Compound & Functional & Remark & Result \\
\hline
largely disordered AlZr deposited on amorphous alumina, with 7 interfacial O atoms per nm² & r2SCAN with HSE06 band edges & a learned potential made the glass; doubtful & barrier height Φ$_{Bp}$ 4.739 eV \\
crystalline Ti$_{3}$AlN$_{4}$ deposited on amorphous hafnium silicate, with 2 interfacial O atoms per nm² & r2SCAN with HSE06 band edges & a learned potential made the glass; doubtful & barrier height Φ$_{Bp}$ 4.127 eV \\
amorphous La$_{0.7}$Al$_{0.3}$O$_{1.5}$/gallium nitride & r2SCAN with hybrid band edges & a learned potential made the glass & valence band offset (VBO, barrier for holes from GaN into La$_{0.7}$Al$_{0.3}$O$_{1.5}$) 0.639 eV \\
crystalline zirconium carbide deposited on amorphous alumina, with 4.5 interfacial O atoms per nm² & r2SCAN with HSE06 band edges & a learned potential made the glass; doubtful & barrier height Φ$_{Bp}$ 4.706 eV \\
epitaxial strontium titanate/germanium(001), with 0 added O atoms & r2SCAN with HSE06 band edges & this method failed its lab check & valence band offset (VBO, barrier for holes from Ge into SrTiO$_{3}$) 2.52 eV \\
Ag$_{3}$Ni deposited on amorphous hafnium oxide & r2SCAN with HSE06 band edges & a learned potential made the glass; doubtful & barrier height Φ$_{Bp}$ 3.727 eV \\
Pd$_{3}$Be deposited on amorphous zirconia & r2SCAN with HSE06 band edges & a learned potential made the glass; doubtful & barrier height Φ$_{Bp}$ 3.324 eV \\
amorphous Ca0.7Al0.3O0.99N0.11 on GaN & r2SCAN with hybrid band edges & a learned potential made the glass & valence band offset (VBO, barrier for holes from GaN into Ca$_{0.7}$Al$_{0.3}$O$_{0.99}$N$_{0.11}$) 0.115 eV \\
Al$_{3}$Si deposited on amorphous hafnium oxide & r2SCAN with HSE06 band edges & a learned potential made the glass; doubtful & barrier height Φ$_{Bp}$ 4.304 eV \\
GaPt on amorphous ZrO2 & r2SCAN with HSE06 band edges & a learned potential made the glass; doubtful & barrier height Φ$_{Bp}$ 3.68 eV \\
crystalline Cr3Ni on amorphous Al2O3 with 7 O/nm² between them & r2SCAN with HSE06 band edges & a learned potential made the glass; doubtful & barrier height Φ$_{Bp}$ 3.799 eV \\
single-layer bismuth oxychloride/palladium ditelluride interface & r2SCAN+rVV10 with HSE06 band edges & this method failed a lab check: a barrier's change between two contacts, against spectra & barrier height Φ$_{Bp}$ 3.424 eV \\
amorphous Zr$_{0.9}$Er$_{0.1}$O$_{1.67}$N$_{0.19}$/gallium nitride & r2SCAN with hybrid band edges & a learned potential made the glass; 4f levels left out & valence band offset (VBO, barrier for holes from GaN into Zr$_{0.9}$Er$_{0.1}$O$_{1.67}$N$_{0.19}$) 0.562 eV \\
amorphous In$_{0.7}$Ti$_{0.3}$O$_{1.2}$N$_{0.3}$/4H-SiC & r2SCAN with hybrid band edges & a learned potential made the glass & valence band offset (VBO, barrier for holes from 4H-SiC into In$_{0.7}$Ti$_{0.3}$O$_{1.2}$N$_{0.3}$) 1.303 eV \\
monolayer BiOI on ZrSiSe & r2SCAN+rVV10 with HSE06 band edges & this method failed a lab check: a barrier's change between two contacts, against spectra & barrier height Φ$_{Bp}$ 1.943 eV \\
largely disordered La$_{3}$Ti deposited on amorphous alumina, with 4.5 interfacial O atoms per nm² & r2SCAN with HSE06 band edges & a learned potential made the glass; doubtful & barrier height Φ$_{Bp}$ 5.402 eV \\